Mg2Ga2Se5 (P-3m1), holes
functional: HSE06 + SOC
maximum S²σ/τ at 300 K: 5.6 ×10¹⁰ W/(m K² s)
maximum S²σ/τ at 600 K: 17 ×10¹⁰ W/(m K² s)
maximum S²σ/τ at 900 K: 31 ×10¹⁰ W/(m K² s)

LiCaGaF6 (No. 163), electrons
functional: r2SCAN + SOC
maximum S²σ/τ at 300 K: 3.1 ×10¹⁰ W/(m K² s)

PtGeSe (No. 29), holes
functional: r2SCAN + SOC
remark: The undoped crystal's own electrons and holes change the coefficient by 10 μV/K or more up to 10¹⁸ per cm³ at 600 K and up to 10¹⁹ at 900 K, and the second set's often at heavier doping and lower temperature too. Those values, of which some even have their sign reversed, hang on the gap, and on giving electrons and holes the same relaxation time. r2SCAN usually makes a gap too narrow. HSE06 gives these bands a gap of 0.86 eV
maximum S²σ/τ at 300 K: 26 ×10¹⁰ W/(m K² s)
maximum S²σ/τ at 600 K: 60 ×10¹⁰ W/(m K² s)
maximum S²σ/τ at 900 K: 83 ×10¹⁰ W/(m K² s)

C4H5AgN4S2 (P-1), electrons
functional: r2SCAN + SOC
maximum S²σ/τ at 300 K: 8.3 ×10¹⁰ W/(m K² s)
maximum S²σ/τ at 600 K: 9.7 ×10¹⁰ W/(m K² s)
maximum S²σ/τ at 900 K: 9.1 ×10¹⁰ W/(m K² s)

ZnInGaTeS3 (P1), holes
functional: HSE06 + SOC
maximum S²σ/τ at 300 K: 16 ×10¹⁰ W/(m K² s)
maximum S²σ/τ at 600 K: 33 ×10¹⁰ W/(m K² s)
maximum S²σ/τ at 900 K: 42 ×10¹⁰ W/(m K² s)

YTaO4 (P21/c), electrons
functional: HSE06 + SOC
maximum S²σ/τ at 300 K: 9.7 ×10¹⁰ W/(m K² s)
maximum S²σ/τ at 600 K: 21 ×10¹⁰ W/(m K² s)
maximum S²σ/τ at 900 K: 32 ×10¹⁰ W/(m K² s)

SrNi2S4 (No. 11), holes
functional: r2SCAN + SOC
remark: The undoped crystal's own electrons and holes change the coefficient by 10 μV/K or more up to 10¹⁹ per cm³ at 600 K and up to 10²⁰ at 900 K, and the second set's often at heavier doping and lower temperature too. Those values, of which some even have their sign reversed, hang on the gap, and on giving electrons and holes the same relaxation time. r2SCAN usually makes a gap too narrow
maximum S²σ/τ at 300 K: 12 ×10¹⁰ W/(m K² s)
maximum S²σ/τ at 600 K: 15 ×10¹⁰ W/(m K² s)
maximum S²σ/τ at 900 K: 16 ×10¹⁰ W/(m K² s)

SrIn2N2 (No. 194), electrons
functional: HSE06 + SOC
maximum S²σ/τ at 300 K: 1.5 ×10¹⁰ W/(m K² s)
maximum S²σ/τ at 600 K: 4.1 ×10¹⁰ W/(m K² s)
maximum S²σ/τ at 900 K: 7.0 ×10¹⁰ W/(m K² s)